Computed values

Sc3Zr2N4 (R-3m) / DFT-r2SCAN / volume of the conventional unit cell (hexagonal axes) 355.7 Å³ / number of atoms in the cell 27
InGaSe2 (I222) / DFT-PBEsol / cell volume 390.9 Å³ / number of formula units Z 4 / volume per atom 24.43 Å³
IrAl3 (Pm-3n) / rVV10 / volume of the unit cell 119.3 Å³ / number of formula units Z 2 / volume per atom 14.91 Å³
YbMg2Bi2 (P-3m1) / r2SCAN+rVV10 / cell volume 146.1 Å³ / number of atoms in the cell 5 / volume per atom 29.21 Å³
rock-salt TiC (Fm-3m) / DFT-r2SCAN / volume of the unit cell (8 atoms) 81.35 Å³
YGa2ScN4 (P3m1) / DFT-PBEsol / unit cell volume (Z = 1) 109.1 Å³ / volume per atom 13.63 Å³
BaAg5 (F-43m) / PET-OMat-S (machine-learned potential) / conventional cell volume (24 atoms) 544.5 Å³
FeCoAu2 (P4/mmm) / DFT-r2SCAN / volume of the conventional unit cell 59.16 Å³ / number of atoms in the cell 4
Ti3Co3Ge2Si (P-6) / DFT-PBE / volume of the conventional unit cell (9 atoms) 122.3 Å³ / volume per atom 13.59 Å³
V4Si3Ge (R3) / PET-OMAD-S (machine-learned potential) / volume of the conventional unit cell (hexagonal axes) 316.6 Å³ / number of atoms in the cell 24
Ni3S2 (R32) / DFT-r2SCAN / volume of the conventional unit cell (hexagonal axes, Z = 3) 197.0 Å³
In4AlAs2Sb3 (Cm) / DFT-PBEsol / unit cell volume (20 atoms) 617.0 Å³